We ran rigid-ion Morse (force field) on LiScSn2O6 in R3 (-1.2% uniaxial strain along [0001]) and found that its volume is 11 A^3/atom.

We ran r2SCAN meta-GGA on Ga6IrCoBa2 in R-3m and found that its wavelength of the dip in R(λ) is 600 nm and its reflectance R(λ_dip) is 48 %.

We ran PET-MAD-S 1.6 (machine-learned potential) on Ag2InGaSe4 in I-4 and found that its volume is 26 A^3/atom.

We ran r²SCAN+U on Hg2Ni2OF6 in Fd-3m (at 300 K) and found that its cubic-to-harmonic force ratio in percent at classical thermal displacements is 20, its percent 4-phonon contribution to τ⁻¹ of heat-carrying phonons is 12 and its wave-like tunneling share of κL in percent is 18.